compound, symmetry, functional, remark, result
SrSnSe2, "Cc, #9", optB86b-vdW, -, magnetic moment 0.00 μB per formula unit
Al2S3 (aluminum sulfide), "R-3c, #167", r2SCAN+rVV10, -, total magnetic moment per formula unit 0.00 μB
perovskite-type YRh3B, Pm-3m, DFT (r2SCAN), the magnetic order is undecided, total magnetic moment per formula unit 0.58 Bohr magnetons
Sr2LaH7, Immm, r2SCAN+rVV10, -, total magnetic moment per formula unit 0.00 Bohr magnetons
MnBiS3, C2/m, DFT (LDA), -, total magnetic moment per formula unit 0.00 μB
Ir5Cu4Zn, "P4/n, #85", DFT (PBE), -, magnetic moment 0.00 μB per formula unit
Zn16Hf7MoO32, "C2/m, #12", r2SCANh, the magnetic order is undecided, magnetic moment 2.00 μB/formula unit
C49 titanium digermanide, -, DFT (r2SCAN), -, magnetic moment 0.00 μB/formula unit
alpha-Ta2C, P-3m1, DFT (r2SCAN), -, total spin moment 0.00 μB per formula unit
CsTaN2, I-42d, hybrid DFT (HSE06), -, total spin moment 0.00 μB per formula unit
ScOsSi, "Pnma, #62", DFT (r2SCAN), -, total spin moment 0.00 μB/formula unit
AgAsO3, R-3, DFT (r2SCAN), -, net moment 0.00 μB/formula unit